Computed values

PdS2(001) [Pbca]/Si(100) [Fd-3m] junction | r2SCAN+rVV10 | work of separation: 0.869 J/m² | shortest distance across: 2.47 Å | interface dipole: -0.168 eV
K2Cu3PdF12 (C2) | r2SCAN+U | electrons per atom (filled shells, K 3p): 6.0 | band centre from the valence band top (filled shells, K 3p): -11.24 eV | electrons per atom (filled shells, Cu 3d): 9.1 | band centre from the valence band top (filled shells, Cu 3d): -2.56 eV | electrons per atom (filled shells, Pd 4d): 7.6 | band centre from the valence band top (filled shells, Pd 4d): -3.50 eV